Calculated properties

crystal & symmetry & system & method & remark & result \\
\hline
La₄Mn₃O₁₂Ti & No. 2 & - & r2SCAN+U & - & site moments (Ti) 0.07 μB \\
Mg5Pd6Ga & Immm & - & r²SCAN & - & mean Bader charge (Mg) 1.59 e; mean Bader charge (Pd) -1.39 e; mean Bader charge (Ga) 0.39 e \\
BiCdClO₂ & No. 11 & p-type carriers & HSE06 + spin-orbit coupling & - & Seebeck coefficient at 300 K (doping 1e+18 per cm³) 637 μV/K; Seebeck coefficient at 300 K (doping 1e+19 per cm³) 440 μV/K; Seebeck coefficient at 300 K (doping 1e+20 per cm³) 247 μV/K; Seebeck coefficient at 300 K (doping 1e+21 per cm³) 88 μV/K \\
Cd₃HgS₂Te₂ & No. 156 & - & PBEsol & without LO-TO splitting & top optical phonon 273 cm⁻¹ \\
monolayer TiS₃/TaN(110) interface & - & - & r2SCAN+rVV10 & the sheet didn't stay whole & unrelaxed work of separation 4.53 J/m²; spacing 2.27 Å; work function of the contact 4.46 eV; change of vacuum level on adding the sheet 0.400 eV \\
CaCl₈Mn₃ & No. 166 & - & r2SCAN+U+rVV10 & - & isochoric specific heat at 298 K 0.576 J/(g K) \\
InAl3P3Sb & Pmm2 & - & PBEsol & - & shear modulus (Hill average) 36.70 GPa; Young's modulus (Hill average) 94.08 GPa; Poisson's ratio (Hill average) 0.282; Vickers hardness (empirical estimate) 5.542 GPa; longitudinal speed of sound in a polycrystal 5.783 km/s \\
HfTeO5 & C2/c & - & r²SCAN & - & mean longitudinal polar phonon 72 meV \\
MoS₃SeW & - & ultrathin sheet & optB86b-vdW & doubtful & electron affinity 4.36 eV \\
Al₆Ga₂Mn & No. 189 & - & r²SCAN & - & elastic constant (C11) 134 GPa; elastic constant (C12) 61.6 GPa; elastic constant (C13) 67.2 GPa; elastic constant (C33) 115 GPa; elastic constant (C44) 35.6 GPa \\
RbPuGe2Br8 & P-1 & - & r2SCAN+rVV10 shifted to the HSE06 gap & - & refractive index at long wavelengths 1.89; electronic permittivity 3.58; refractive index at 589 nm 1.94; birefringence at long wavelengths 0.117; birefringence at 589 nm 0.138; Abbe number 24 \\
AuNNp & No. 129 & - & r²SCAN & - & interband ε2 (0.5 eV) 25; interband ε2 (0.75 eV) 18; interband ε2 (1 eV) 20; interband ε2 (1.25 eV) 20; interband ε2 (1.5 eV) 18; interband ε2 (2 eV) 17 \\
wurtzite GaN & P63mc & C on Ga's site next to Mg on Ga's site & HSE06 & - & net spin moment (charge +1) 1 μB; net spin moment (charge 0) 0 μB \\
GeNi₃Te₂ & No. 194 & - & r²SCAN & - & phonon-limited resistivity at 300 K along the best direction 22.81 μΩ cm; ratio of the highest to the lowest resistivity by direction 6.83; phonon-limited resistivity at 77 K by Ziman's formula in r2SCAN 5.91 μΩ cm; rise of the phonon-limited resistivity with temperature at 300 K in r2SCAN 0.353 % per K; Drude lifetime of the electrons at 300 K in r2SCAN 10.6 fs; plasma energy in r2SCAN 3.81 eV \\
Ca₅Pt₆Y & No. 65 & - & r²SCAN & - & plasma frequency 4.36 eV; rms Fermi velocity 9.27 ×10⁵ m/s; resistivity times mean free path 25.4 ×10⁻¹⁶ Ω m²; lowest plasma frequency 4.29 eV; highest plasma frequency 4.47 eV; resistivity times mean free path along best axis 24.5 ×10⁻¹⁶ Ω m² \\
O₄TiV (001) surface & No. 12 & 18.5 Å thick & HSE06 & - & calculated band gap 2.09 eV \\